With TM, we obtain for SrRh2SiGe [I4mm] a unit cell volume (Z = 2) of 179.9 Å³ and a volume per atom of 17.99 Å³.

Calculations on Al$_7$V$_8$ [P4$_2$/mnm, no. 136] with r2SCAN yield a unit cell volume (Z = 2) of 430.8 Å³ and a volume per atom of 14.36 Å³.

Calculations on Ta3AgSi [P4/mbm] with r2SCAN yield a unit cell volume of 336.0 Å³, a number of atoms in the cell of 20 and a volume per atom of 16.80 Å³.

Calculations on MnVPb$_3$O$_8$ [R3m, no. 160] with PBEsol yield a unit cell volume (hexagonal axes, 39 atoms) of 550.0 Å³.

With HISS+SOC, we obtain for PdNi$_2$V$_4$ [Cmmm, no. 65] a unit cell volume (14 atoms) of 175.7 Å³.

Calculations on V$_2$Ta$_2$Si$_4$As$_3$P [I4mm, no. 107] with GAM yield a unit cell volume (24 atoms) of 336.5 Å³.

Calculations on Ni$_9$Y$_2$La [R$\bar{3}$m, no. 166] with r2SCAN yield a unit cell volume (hexagonal axes, Z = 3) of 520.2 Å³ and a volume per atom of 14.45 Å³.

With HSE06+D3(BJ), we obtain for VSSe [P3m1] a unit cell volume (12 atoms) of 210.4 Å³.

Calculations on AlBe$_2$CuSe$_4$ [I$\bar{4}$, no. 82] with HSE06 yield a unit cell volume of 308.8 Å³ and a number of atoms in the cell of 16.

With r2SCAN, we obtain for PdTa$_2$Si$_2$ [Immm, no. 71] a unit cell volume of 150.0 Å³, a number of atoms in the cell of 10 and a volume per atom of 15.00 Å³.

Calculations on AgBi3 [Imm2] with r²SCAN+rVV10 yield a unit cell volume (8 atoms) of 230.1 Å³.

Calculations on ThBeN$_2$ [R$\bar{3}$m, no. 166] with r2SCAN yield a unit cell volume (hexagonal axes, 12 atoms) of 197.2 Å³ and a volume per atom of 16.43 Å³.

Calculations on Ca3Ag2Sn2P4 [P-3m1] with rev-vdW-DF2 yield a unit cell volume (11 atoms) of 258.8 Å³ and a volume per atom of 23.53 Å³.

Calculations on ErKS$_2$ [R$\bar{3}$m, no. 166] with HSE06 (remark: not the ground state) yield a unit cell volume (hexagonal axes, 12 atoms) of 307.0 Å³ and a volume per atom of 25.59 Å³.

Calculations on PtLaSr [Cmcm, no. 63] with PBE yield a unit cell volume of 416.6 Å³, a number of formula units Z of 4 and a volume per atom of 34.72 Å³.

With r²SCAN+rVV10, we obtain for CsInZr2O6 [P-1] a unit cell volume of 340.6 Å³ and a number of formula units Z of 2.